Simulation summary

According to r2SCAN + spin-orbit coupling, p-type carriers in cubic TaScPb2O6 (space group Fm-3m) has a Seebeck coefficient at 600 K (doping 1e+18 per cm³) of 721 μV/K, a Seebeck coefficient at 600 K (doping 1e+19 per cm³) of 524 μV/K, a Seebeck coefficient at 600 K (doping 1e+20 per cm³) of 336 μV/K and a Seebeck coefficient at 600 K (doping 1e+21 per cm³) of 189 μV/K.
At the HSE06 + spin-orbit coupling level, electron carriers in Cu2SiO3 (space group Imm2) shows a Seebeck coefficient at 600 K (doping 1e+18 per cm³) of -514 μV/K, a Seebeck coefficient at 600 K (doping 1e+19 per cm³) of -317 μV/K and a Seebeck coefficient at 600 K (doping 1e+20 per cm³) of -139 μV/K.
At the HSE06 + spin-orbit coupling level, p-type carriers in SnGaCuSe4 (space group I-4) shows a Seebeck coefficient at 600 K (doping 1e+18 per cm³) of 636 μV/K, a Seebeck coefficient at 600 K (doping 1e+19 per cm³) of 438 μV/K, a Seebeck coefficient at 600 K (doping 1e+20 per cm³) of 252 μV/K and a Seebeck coefficient at 600 K (doping 1e+21 per cm³) of 109 μV/K.
At the r2SCAN + spin-orbit coupling level, p-type carriers in Cd3MgO4 (space group P-43m) (remark: The undoped crystal's own electrons and holes change the coefficient by 10 μV/K or more up to 10¹⁸ per cm³ at 600 K and up to 10¹⁹ at 900 K, and the second set's often at heavier doping and lower temperature too. Those values, of which some even have their sign reversed, hang on the gap, and on giving electrons and holes the same relaxation time. r2SCAN usually makes a gap too narrow. HSE06 gives these bands a gap of 1.83 eV) shows a Seebeck coefficient at 600 K (doping 1e+18 per cm³) of 840 μV/K, a Seebeck coefficient at 600 K (doping 1e+19 per cm³) of 665 μV/K, a Seebeck coefficient at 600 K (doping 1e+20 per cm³) of 467 μV/K and a Seebeck coefficient at 600 K (doping 1e+21 per cm³) of 268 μV/K.
At the HSE06 + spin-orbit coupling level, p-type carriers in Ga2MgTe4 (space group I-4) shows a Seebeck coefficient at 600 K (doping 1e+18 per cm³) of 601 μV/K, a Seebeck coefficient at 600 K (doping 1e+19 per cm³) of 403 μV/K, a Seebeck coefficient at 600 K (doping 1e+20 per cm³) of 214 μV/K and a Seebeck coefficient at 600 K (doping 1e+21 per cm³) of 74 μV/K.
According to HSE06 + spin-orbit coupling, p-type carriers in PtBaO2 (space group Cmcm) has a Seebeck coefficient at 600 K (doping 1e+18 per cm³) of 744 μV/K, a Seebeck coefficient at 600 K (doping 1e+19 per cm³) of 545 μV/K, a Seebeck coefficient at 600 K (doping 1e+20 per cm³) of 346 μV/K and a Seebeck coefficient at 600 K (doping 1e+21 per cm³) of 141 μV/K.
At the r2SCAN + spin-orbit coupling level, p-type carriers in Sc4Se5S (space group C2/m) (remark: The undoped crystal's own electrons and holes change the coefficient by 10 μV/K or more up to 10²⁰ per cm³ at 300 K, up to 10²⁰ at 600 K and up to 10²¹ at 900 K, and the second set's often at heavier doping and lower temperature too. Those values, of which some even have their sign reversed, hang on the overlap, and on giving electrons and holes the same relaxation time. r2SCAN can close a real gap. HSE06 gives these bands a gap of 0.40 eV) shows a Seebeck coefficient at 600 K (doping 1e+18 per cm³) of -25 μV/K, a Seebeck coefficient at 600 K (doping 1e+19 per cm³) of -19 μV/K, a Seebeck coefficient at 600 K (doping 1e+20 per cm³) of 37 μV/K and a Seebeck coefficient at 600 K (doping 1e+21 per cm³) of 71 μV/K.
At the HSE06 + spin-orbit coupling level, electron carriers in ZrP2Se6 (space group R3) shows a Seebeck coefficient at 600 K (doping 1e+18 per cm³) of -728 μV/K, a Seebeck coefficient at 600 K (doping 1e+19 per cm³) of -530 μV/K, a Seebeck coefficient at 600 K (doping 1e+20 per cm³) of -332 μV/K and a Seebeck coefficient at 600 K (doping 1e+21 per cm³) of -140 μV/K.